Calculated properties

When NV⁻ in diamond ([¹³C] = 2.27%) is calculated with PBE (216 sites) and PyCCE, the number of nuclear memory qubits per defect is 0.797 and the T_2* is 0.626 µs.